Simulation summary

| Compound | Symmetry | Case | Method | Result |
|---|---|---|---|---|
| KGeWO5 | C2/c | - | r²SCAN+U | hole effective mass mh* at 17° from the (100) normal 4.4 m0; mh at 17° to [001] 5.8 m0; hole mass along the b-axis 12 m0 |
| TlBaVO4 | Pnma | (100) surface, ending in Tl over 3 O (out of VO3), V (out of VO3) and Ba2O2, from the bulk band edges | r2SCAN meta-GGA | surface ionization energy 6.5 eV |